First-principles data

Q: What does r²SCAN+rVV10 give for RbYPuBr6 (space group P-31c)?
A: The energy above hull is 38 meV/atom, the cohesive energy is 3.96 eV/atom, the density is 4.33 g/cm³ and the formation energy with spin-orbit coupling is -1.947 eV/atom.